Simulation summary

compound	symmetry	case	theory	result
BaMnMoO6	P312	-	r²SCAN+U and HSE06	elastic constant C11 211 GPa; elastic constant C12 101 GPa; elastic constant C13 57.5 GPa; elastic constant C33 115 GPa; elastic constant C44 33.9 GPa; elastic constant C15 18.4 GPa
C17H13ClCuN2O6	P-1	-	r²SCAN+rVV10	average volume per atom 10.1 A^3/atom
Be2TeS	I-42d	-	r2SCAN	optical dielectric constant 6.17; ionic contribution to the dielectric constant 1.88; refractive index 2.48; optical birefringence 0.007; R (below E_g) 0.181; electronic polarizability 11.0 Å³ per formula unit
Rb2RuBr6	Fm-3m	-	PBEsol+SOC	net spin moment 0.22 Bohr magnetons per atom
Hf2WMn3	R-3m	-	r2SCAN	absorption cross section per unit volume of a small sphere in water from 400 to 700 nm 10 μm²/μm³; absorption cross section per unit volume of a small sphere in water from 700 to 1350 nm 3.6 μm²/μm³
CaScSe2	R-3m	(11-20) surface, 3.9 Å film	PBEsol	surface formation energy 0.82 J/m²
LiMo2O4	Imma	-	r²SCAN+U	shear elastic modulus 45 GPa; elastic modulus 115 GPa
Ag5Al7	Pm	-	r2SCAN	lightness in the CIE L*a*b* color space 90; a* (CIELAB colour) 0.00; color parameter b* 0.00; metric chroma C*_ab 0.00